compound; symmetry; method; energy offset between the first and second valence bands [eV]
Zn2P2Se6; R-3; r2SCAN+rVV10; 0.39